Calculated properties

Sc$_{3}$ZnGa$_{2}$ (space group P$\bar{3}$m1); r²SCAN; unscreened plasma energy of free electrons 3.13 eV; least unscreened plasma energy over polarisations 3.04 eV; lowest plasmon 14.02 eV; sunlight absorbed by an opaque piece 45 %; daylight through a 10 nm film 20 %; width of hyperbolic range 0.00 eV
Sc$_{4}$Ru$_{3}$Si (space group P4/mmm); r²SCAN; volume 16.6 Å³ per atom
C$_{7}$H$_{6}$N$_{2}$O$_{8}$ (space group C2); r²SCAN+rVV10; distance to the next valence band 0.18 eV
Ga$_{2}$Se$_{2}$S (space group Cc); r²SCAN; highest phonon frequency 367 cm-1; highest longitudinal phonon frequency at gamma 367 cm-1; mean phonon frequency 181 cm-1; Debye temperature of the mean phonon frequency 348 K; widest phonon gap 15 cm-1; zero point energy 33.7 meV/atom
NbCo (space group Pnma); r²SCAN; absorption of a small sphere in water (400 to 700 nm) 8.8 μm²/μm³; absorption of a small sphere in water (700 to 1350 nm) 3.0 μm²/μm³
W$_{2}$CuAl$_{5}$ (space group P4/mmm); r²SCAN; reflectance (450 nm) 54 %; reflectance (550 nm) 49 %; reflectance (633 nm) 49 %; reflectance (650 nm) 49 %
Mn2As5P3 (space group P1); MS0; volume 16.6 Å³ per atom
Ru$_{5}$Pt$_{3}$ (space group P$\bar{6}$m2); WC; density of states within about 0.2 eV of the Fermi level 1.108 states/eV per atom